Simulation summary

Fe$_3$Co$_5$ (P4mm), Mn$_{Fe}$ (site 1 of 3), site fraction 1/12 by MACE-MPA-0 (machine-learned potential) -> substitutional energy 0.2 eV
WPd$_4$Au(110) surface (Pmmm), 6.8 Å thick by HSE12 -> electron work function 5.0 eV
trigonal Sc$_2$C(0001) grown on rhombohedral CdCN$_2$(01-12) by r²SCAN+rVV10 (remark: this method failed a lab check: work of separation) -> work of separation per unit area 3.35 J/m²
SrLaBi (I4/mmm) by r²SCAN+rVV10 -> La spin moment magnitude (with SOC) 0.38 Bohr magnetons, total spin magnetic moment with spin-orbit coupling 0.68 μB per formula unit